First-principles data

Ta2Mo3S5Se5 (Cm) was studied in rVV10, where its energy of formation equals -0.84 eV/atom.
Within evGW0@PBEsol, RbSnP (R3m) (on the lattice of KSnP) is found to have a computed band gap of 1.29 eV.
MgHf4In5 (P4/mmm) was studied in DFT-r2SCAN, where its volume equals 21.5 Å³/atom.
Within DFT-r2SCAN, YZrP2 (P4/mmm) is found to have a phonon-limited resistivity at 300 K of 26.8 μΩ cm.